Computed values

At the derived from AMSET without the carriers' screening of phonons (r2SCAN's bands fitted to HSE06's, with spin-orbit coupling), and from the phonons' Boltzmann equation (r2SCAN+rVV10) level, KSnSb (P63mc) (temperature: 300) shows a peak figure of merit with electrons at 600 K for the lattice scaled from 300 K of 1.29.